r2SCAN+rVV10 gives barium manganese telluride (Ba₂MnTe₃) (Pnma, No. 62) a shortest Mn–Te distance of 2.71 angstrom and a shortest Ba–Te distance of 3.43 angstrom.